First-principles data

According to vdW-DF3-opt1, HfNbSnS$_6$ [#146] has a unit cell volume (hexagonal axes) of 587.6 Å³, a number of atoms in the cell of 27 and a volume per atom of 21.76 Å³.